We ran r2SCAN on Na3BS3 (C2/c) and found that its cell volume is 569.0 Å³ and its number of atoms in the cell is 28. When rutile-type MgH2 is calculated with r2SCAN, the cell volume is 60.24 Å³ and the number of atoms in the cell is 6.